With SevenNet-l3i5 (machine-learned potential), we obtain for MgZnO₂ (space group P3m1) a conventional cell volume of 147.9 Å³, a number of formula units Z of 3 and a volume per atom of 12.32 Å³.
Calculations on MnRhNiGa (space group Pmmm) with PBEsol yield a cell volume (Z = 1) of 50.78 Å³.
With r2SCAN, we obtain for MoCr₅Ir₆ (space group Immm) a conventional cell volume of 332.4 Å³, a number of formula units Z of 2 and a volume per atom of 13.85 Å³.
Calculations on aluminum (space group Cmcm) with EAM (force field) (remark: doubtful: it relaxed to a cell whose proportions differ from the given one's by over 8%) yield a unit cell volume of 72.45 Å³ and a number of atoms in the cell of 4.
Calculations on α-molybdenum monoboride with r2SCAN yield a unit cell volume of 164.6 Å³, a number of formula units Z of 8 and a volume per atom of 10.29 Å³.
Calculations on Sc3AlGe (space group Pm-3m) with LDA yield a conventional cell volume of 118.8 Å³ and a number of formula units Z of 1.
Calculations on NaMnSn₂S₆ (space group P312) with PBE yield a cell volume of 241.4 Å³ and a number of formula units Z of 1.
Calculations on YPd₄AgHg (space group I4̄m2) with r2SCAN yield a volume of the unit cell of 252.6 Å³ and a number of formula units Z of 2.
Calculations on normal spinel magnesium aluminum oxide with MACE-MPA-0 (machine-learned potential) yield a cell volume V of 543.2 Å³, a number of atoms in the cell of 56 and a volume per atom of 9.700 Å³.
With r2SCAN, we obtain for La₃IrIn₃Sn₂ (space group P6̄2m) a volume of the unit cell (9 atoms) of 241.4 Å³.
With PBEsol, we obtain for FeMoPSb (space group P3m1) a unit cell volume of 60.98 Å³ and a number of atoms in the cell of 4.
Calculations on La₃Zn₂ (space group P4/mbm) with r2SCAN yield a unit cell volume (10 atoms) of 291.7 Å³.